DFT results

According to GGA-PBEsol, v_P^{0} in FrNa2Cu3P2 (R-3m, no. 166) (vs. pure elements, 32 atoms/cell) has a formation energy of 2.8 eV.
According to r2SCAN+U+rVV10, RbCuSbCl6 (P1) has a magnitude of the Cu spin magnetic moment with spin-orbit coupling of 0.58 Bohr magnetons.
According to r2SCAN+SOC, electron carriers in InTeBr (P2_1/c, no. 14) has a S at carrier concentration 1e+18 cm⁻³ and T = 600 K of -608 uV/K, a S at carrier concentration 1e+19 cm⁻³ and T = 600 K of -410 uV/K, a S at carrier concentration 1e+20 cm⁻³ and T = 600 K of -218 uV/K and a S at carrier concentration 1e+21 cm⁻³ and T = 600 K of -71 uV/K.
According to r2SCAN+rVV10, the Mössbauer signal from 121Sb nuclei in Ca4SbAsI2 (P2/m, no. 10) has a Sb Mössbauer isomer shift with respect to InSb of 1.68 mm/s, an e²qQ for Sb of -1.92 mm/s, a main component Vzz of the EFG tensor at Sb of 4.37 ×10²¹ V/m² and an EFG asymmetry (Sb) of 0.78.
At the r²SCAN level, CaNi5 (P6/mmm) shows a local magnetic moment on Ca of -0.05 Bohr magnetons.
At the r2SCAN+U level, ZnMo2O4 (Fd-3m) shows an elastic stiffness C11 of 234 GPa, an elastic stiffness C12 of 137 GPa and an elastic stiffness C44 of 38.2 GPa.
At the r²SCAN level, the La2NiRhO6(100) surface (P2_1/c, no. 14) shows a surface energy γ of 1.4 J/m^2.
According to r2SCAN shifted to the HSE06 gap, Ra2EuBiO6 (C2/m, no. 12) has a principal refractive index at 589 nm (axis inclined 39° to c) of 2.01, a principal refractive index at 589 nm (axis inclined 55° to c) of 2.02 and a RI at 589 nm (vibration direction 43° from a) of 2.04.
At the r²SCAN level, the Fe5CoGe6(100) surface (P2/m, no. 10) (terminated by 0.5 Ge (out of FeGe3) over a half layer of FeCo, FeGe2.5 (out of FeGe3) and 2 Fe) shows a shift of the outer Ge atoms toward the vacuum, relative to the slab midplane of -0.22 angstrom.
At the r²SCAN level, As–Te–Se glass (32 at.% As, 10 at.% Te and 58 at.% Se) (remark: a learned potential made the glass) shows a static dielectric constant ε0 of 14.1.
According to r2SCAN+rVV10, Sr2CaBiP (P4/mmm, no. 123) has a compression modulus of 36 GPa.
At the r2SCAN+rVV10 level, the RuSb2 (010) [Pnnm]/MgNb2O6 (100) [Pbcn] interface shows an ideal work of separation of 0.552 J/m^2, a minimum atom–atom distance between film and substrate of 2.40 angstrom and a dipole-induced potential shift at the interface of 1.45 eV.
According to r2SCAN+rVV10, NaSrI2Br (P2_1/m, no. 11) has a hole mass along the b-axis of 1.7 m₀, a hole effective mass along a* of 2.0 m₀ and a m*h,∥c of 31 m₀.
According to r²SCAN, LaInWO6 (P-31c, no. 163) has a maximum polar-mode LO frequency ωLO of 702 1/cm.
According to r2SCAN+rVV10, GaSiTe3 (C2/m, no. 12) (remark: elastically unstable) has an elastic stiffness C11 of 28.4 GPa, an elastic stiffness C12 of 7.3 GPa, an elastic stiffness C13 of 8.7 GPa, an elastic stiffness C22 of 105 GPa, an elastic stiffness C23 of 11.3 GPa and an elastic stiffness C33 of 24.6 GPa.
According to r²SCAN, LaY2Ag6 (P6/mmm, no. 191) has an ε2^inter(3 eV) of 6.6 and an ε2^inter(5 eV) of 5.5.
At the r²SCAN level, Ag2TeO4 (C2/m, no. 12) shows an elastic stiffness C46 of -10.7 GPa.
At the r2SCAN+rVV10 with HSE06 band edges level, Br on N's site in ThNBr (P4/nmm) (remark: further charges may be stable) shows a zero-phonon energy for hole capture at a centre of charge +1 of 3.30 eV.
At the MACE-MPA-0 (machine-learned potential) level, W4Ni (I4/m, no. 87) (-2% equibiaxial strain in (001)) shows an elastic strain energy of 8.605 meV/atom and a mean in-plane normal stress in the tension-positive convention of -4.368 GPa.
At the r²SCAN level, CuFeSe4 (P2/m, no. 10) shows an elastic stiffness C46 of -1.2 GPa.
According to r2SCAN+rVV10, amorphous Ta60Nb23La17 oxide (remark: a learned potential made the glass; this method failed its lab check; its conductivities tend to be low) has an AF thermal conductivity at 300 K of 0.653 W/m·K and a thermal diffusivity α at 300 K of 0.303 mm²/s.
According to r2SCAN+rVV10, the PdAs2 (111) [Pa-3]/CaTiSiO5 (100) [P2_1/c] interface (remark: this method failed a lab check: work of separation) has an ideal work of separation of 0.71 J/m^2.
According to r²SCAN, CaIrO3 (Pnma, no. 62) has a mean onsite force constant of the calcium atoms of 136 N/m, a mean onsite force constant of the iridium atoms of 505 N/m and a mean onsite force constant of the oxygen atoms of 192 N/m.
According to r²SCAN, the Mössbauer signal from 193Ir nuclei in IrIn3Sn (C2/m, no. 12) has an Ir isomer shift δ (vs. Ir metal) of -0.12 mm/s.
At the r²SCAN level, SrLaPd2As2 (P-3m1, no. 164) shows a reflectivity (450 nm) of 31 %, a reflectivity (550 nm) of 37 %, a reflectivity (633 nm) of 38 % and a reflectivity (650 nm) of 40 %.
According to r²SCAN, MnNiRh4Ga2 (P4/mmm, no. 123) has a main component Vzz of the EFG tensor at Mn of -0.28 ×10²¹ V/m², an EFG asymmetry (Mn) of 0.00, a magnitude of the Mn quadrupole coupling constant of 2.25 MHz, a highest nuclear quadrupole resonance frequency of manganese of 0.674 MHz, a main component Vzz of the EFG tensor at Ni of 0.65 ×10²¹ V/m² and an EFG asymmetry (Ni) of 0.00.
At the r2SCAN+rVV10 with HSE06 band edges level, a SrZrO3 (001) [Pnma]/RbBr (110) [Fm-3m] junction shows an Ev(film) - Ev(substrate) of 1.03 eV and an Ec(film) - Ec(substrate) of 0.970 eV.
According to PET-MAD-S 1.6 (machine-learned potential), Pb4HgS5 (I4/mmm, no. 139) has a frequency of the lowest Γ-point optical mode (negative values denote imaginary frequencies) of -51.10 1/cm.
At the r²SCAN level, HfTi4Al (Cmmm, no. 65) shows a net magnetic moment μ of 0.0 μ_B/atom.
At the LDA level, Pb2SnBr6 (R-3m) (at 2 GPa) shows an atomic volume of 30 Å^3/atom.
At the r2SCAN+U level, Fe3Cr2Ti(PO4)6 (P1, no. 1) shows an energy above the ground-state hull of 62 meV/atom and a mass per unit volume of 3.42 g/cc.
At the r²SCAN level, HfTi2AlN (P4/mmm, no. 123) shows a magnitude of the Ti spin magnetic moment with spin-orbit coupling of 0.22 Bohr magnetons.